TlAgThSe3 (No. 63) was studied in r2SCAN+rVV10, where its electron effective mass along the a axis equals 0.67 m₀, its me* along b equals 0.96 m₀ and its electron effective mass along [001] equals 0.98 m₀. S substituting for Cl in Cs2CaCl2I2 (I4/mmm) (1 in 10) was studied in DD-r2SCANH, where its theoretical E_LUMO − E_HOMO equals 3.892 eV, its total magnetic moment per cell equals 1 μB and its max. atomic spin moment ms equals 0.516 μB. Within r2SCAN+U, NiMnCr2O6 (R3) is found to have an effective mass of electrons of 5.60 m₀. Within r2SCAN+rVV10 with HSE06 band edges, monolayer MoSSe (Se side down) on Ti3C2Cl2 (remark: this method failed a lab check: a barrier's change between two contacts, against spectra) is found to have an n-SBH of 0.999 eV and a p-SBH of 0.948 eV. Within r2SCAN+D3(BJ), tetracyanoethylene (C6N4) (No. 14) (pressurized to 1.5 GPa) is found to have a volume of 14 Å3/atom. Within r2SCAN+rVV10, MoSe2(0001) [P6_3/mmc] grown on MgB9N(0001) [R-3m] is found to have a work of separation of 0.490 J/m2, a smallest cross-interface atomic separation of 2.64 Å and a dipole potential step across the interface of 0.122 eV. Within HSE06 with spin–orbit coupling, Cs2Se3 (Cmc21) is found to have an undoped thermopower at 900 K with ∇T along a of -931 μV/K and a Sc (undoped, 900 K) of -805 μV/K. K3Ag2AuCl6 (No. 12) was studied in hybrid DFT (HSE06), where its lowest zone-center optical phonon frequency (negative if imaginary) equals 24.25 cm^-1. Within DFT (r2SCAN), Ti3GeO8 (C222) is found to have a n (E ∥ a) of 2.336, a nb of 2.315 and a nc of 2.335. Within DFT (r2SCAN), Sc4CuAu2Zn (No. 166) is found to have a λ at the reflectance dip of 520 nm and a dip reflectance of 31 %. MnCo2Sn3 (No. 65) was studied in SevenNet-l3i5 (machine-learned potential), where its lowest zone-center optical phonon frequency (negative if imaginary) equals 35.15 cm^-1. Ba3CoO5 (I4/mcm) was studied in r2SCAN+U, where its maximum atomic magnetic moment μ_max equals 2.95 μB, its magnetization equals 0.00 T and its energetic preference for ferromagnetism over the lowest-lying alternative ordering equals -1 meV per magnetic atom. CaSc2SiN4 (No. 63) was studied in DFT (r2SCAN), where its shear modulus μ equals 117 GPa, its Young's modulus of elasticity equals 287 GPa, its transverse contraction ratio equals 0.23, its mass per unit volume equals 3.76 g/cm^3, its bulk modulus equals 174 GPa and its AU equals 0.34. YCoOsGe2 (No. 119) was studied in DFT (r2SCAN), where its density of states within about 0.2 eV of the Fermi energy equals 0.410 states/eV per atom. Tl3AgBe2F8 (P-3m1) was studied in DFT (r2SCAN), where its Ag-site Vzz equals -3.77 ×10²¹ V/m², its asymmetry parameter of the electric field gradient at Ag equals 0.00, its Be-site Vzz equals -0.166 ×10²¹ V/m², its asymmetry parameter of the electric field gradient at Be equals 0.00, its unsigned quadrupole coupling constant (QCC) of Be equals 0.212 MHz and its highest zero-field quadrupole resonance frequency of the Be nuclei equals 0.106 MHz. Within r2SCAN+rVV10 with HSE06 band edges, a nitrogen substitutional on sulfur (N_{S}) in GeSeS (No. 14) (in the growth regime where the defect forms most readily) is found to have a defect formation energy with EF halfway between the VBM and CBM of 2.57 eV.